First-principles data

Compound	Symmetry	Method	Remark	Result
KMoOsO6	P-31m	PBEsol	doubtful	conventional cell volume (Z = 2) 276.8 Å³
Ba2Sn3PbO6	P1	MACE-MPA-0 (machine-learned potential)	-	unit-cell volume 270.5 Å³; number of formula units Z 1
Sc4PtZnAlGa	R3m	PET-OMat-S (machine-learned potential)	-	unit cell volume (hexagonal axes) 453.1 Å³; number of formula units Z 3
RbKZnO2	I4mm	LDA	-	volume of the unit cell (Z = 2) 201.6 Å³